First-principles data

[DFT (r2SCAN)] KC2N2Br in C2/m, no. 12: unit-cell volume = 283.4 Å³, number of formula units Z = 2
[DFT (r2SCAN)] Li4Se3S in P3m1, no. 156: volume of the conventional unit cell = 148.5 Å³, number of atoms in the cell = 8, volume per atom = 18.56 Å³
[DFT (PBEsol)] CsMoH3 in Pm-3m, no. 221 (remark: doubtful): cell volume V = 69.17 Å³, number of formula units Z = 1
[PBE+D3(BJ)] YCl in R-3m, no. 166: cell volume V (hexagonal axes) = 328.1 Å³, number of atoms in the cell = 12
[DFT (PBE)] SrHgO2 in R-3m, no. 166: volume of the unit cell (hexagonal axes) = 251.0 Å³, number of formula units Z = 3
[DFT (PBEsol)] K3SmGa3B12S12I in P6322: unit cell volume (Z = 2) = 1327 Å³
[DFT (r2SCAN)] AgSrCO3F in P-6m2: volume of the unit cell (7 atoms) = 105.7 Å³
[DFT (PBE)] perovskite CaNiH3: unit cell volume = 43.82 Å³, number of formula units Z = 1, volume per atom = 8.764 Å³
[SevenNet-l3i5+D3(BJ) (machine-learned potential)] MgZnPb2Br8 in C2/m, no. 12: cell volume V = 729.4 Å³, number of formula units Z = 2, volume per atom = 30.39 Å³
[r2SCANh] YTiTaO6 in Cm: unit cell volume = 231.1 Å³, number of atoms in the cell = 18
[DFT (r2SCAN)] CdLa2PbO6 in R3: unit cell volume (hexagonal axes, 30 atoms) = 459.7 Å³
[DFT (PBEsol)] RuReO4 in Pc: cell volume V (12 atoms) = 126.1 Å³, volume per atom = 10.51 Å³